DFT results

At the PET-OMat-S (machine-learned potential) level, GaAlB2As2P2 (Pm) shows a polycrystalline longitudinal sound velocity of 6.660 km/s, a polycrystalline transverse sound velocity of 3.933 km/s and an elastic Debye temperature θD of 501.2 K. According to DFT (r2SCAN), the (001) surface of Zr3ON (C2/m) has a surface energy per unit area of 1.91 J/m².